DFT results

Crystal	Symmetry	Functional	Result
UO2(OH)2·H2O	No. 15	r2SCAN+rVV10	unit-cell volume 435.2 Å³; number of formula units Z 4; volume per atom 10.88 Å³
Al8N5P3	No. 156	PBE+D3(BJ)	unit-cell volume 254.6 Å³; number of atoms in the cell 16; volume per atom 15.91 Å³
Sr2Co(SO3)3	No. 2	r2SCAN+U	unit-cell volume (Z = 2) 428.1 Å³
Er2Mn2Fe15	No. 166	r2SCAN	unit-cell volume (hexagonal axes, 57 atoms) 786.6 Å³
Zn3BeSe4	No. 215	r2SCAN+rVV10	unit-cell volume (8 atoms) 168.0 Å³
Ru2Rh	No. 12	PBEsol	unit-cell volume 160.8 Å³; number of formula units Z 4
C6H8F4Hg2N2	No. 2	r2SCAN+D4	unit-cell volume 217.4 Å³; number of formula units Z 1
orthorhombic ZnGeN2	No. 33	r2SCAN	unit-cell volume (16 atoms) 182.2 Å³